Simulation summary

CoMn3O8 in R-3m by r2SCAN+U+rVV10 and HSE06 => static relative permittivity 13.6
Ti2Sn3SSe9 in No. 1 by rVV10 => density of states within about 0.4 eV of the Fermi energy 0.398 states/eV per atom